Within MACE-MPA-0 (machine-learned potential), rhombohedral Ba2BiO6Sb (remark: doubtful: the cell and its end members may not have kept one structure) is found to have a mixing enthalpy with respect to R-3 BaBiO3 and R-3 BaSbO3 of -122.4 meV per atom.